r²SCAN+D3(BJ) gives ordered Ti₀.₇₅Zr₀.₂₅S₂ (R-3m) a volumetric mass density of 3.300 g/cm³, a mean nearest-neighbor separation of 2.438 Å, a lattice parameter a of 6.958 Å and an average nearest-neighbor distance at the 6-coordinate Ti site of 2.432 Å.
r²SCAN+D3(BJ) predicts that Ti2SSe2Te (P3m1) has a volumetric mass density of 5.091 g/cm³, a mean nearest-neighbor separation of 2.536 Å, a lattice parameter a of 3.550 Å, a lattice constant c of 12.35 Å and an average nearest-neighbor distance at the 6-coordinate Ti site of 2.569 Å.
DFT (r2SCAN) gives Cu₄CsAs₂ (R-3m) a volumetric mass density of 6.55 g/cm³, an atomisation energy per atom of 3.35 eV per atom and a total density of states (TDOS) at E_F of 0.272 per eV per atom.
DFT (r2SCAN) predicts that Sc2Co21B6 (Fm-3m) has a volumetric mass density of 7.93 g/cm³.
r²SCAN+rVV10 gives Sc₂CuSe₄ (Fd-3m) a volumetric mass density of 4.90 g/cm³, an energy above the convex hull of competing phases of 51 meV atom⁻¹, an atomisation energy per atom of 4.74 eV per atom and a total density of states (TDOS) at E_F of 0.38 per eV per atom.
r²SCAN+rVV10 predicts that AlTiAs₂ (Pmn2₁) has a volumetric mass density of 4.65 g/cm³, an energy above the convex hull of competing phases of 43 meV atom⁻¹, an atomisation energy per atom of 4.50 eV per atom and a total density of states (TDOS) at E_F of 0.34 per eV per atom.
r²SCAN+U gives GeMo2O5 (C2/c) a volumetric mass density of 6.34 g/cm³ and an energy above the convex hull of competing phases of 67 meV atom⁻¹.
r²SCAN+U predicts that a random alloy of Ni0.25Zn0.75TiO3 (R-3) has a volumetric mass density of 5.16 g/cm³ and a relative volume deviation from Vegard's law of 0.0 %.